First-principles data

orthorhombic Gd₂SiO₄Te (space group Pbcm), for T = 300 K; r²SCAN; median phonon mean free path for heat conduction: 13 nm; median group velocity of heat-carrying phonons: 2.0 km/s; median τ of heat-carrying phonons: 7.4 ps
pyrochlore samarium stannate, for T = 600 K; r²SCAN; median phonon mean free path for heat conduction: 40 nm; median group velocity of heat-carrying phonons: 3.4 km/s; median τ of heat-carrying phonons: 9.1 ps